{"formula": "Ca2N2Rh2SiSn", "sg": "#11", "xc": "PBEsol", "cell volume V [Å³]": 274.7, "number of atoms in the cell": 16}
{"formula": "KGa3O5", "sg": "P212121", "xc": "r2SCAN", "cell volume V [Å³]": 522.7, "number of atoms in the cell": 36}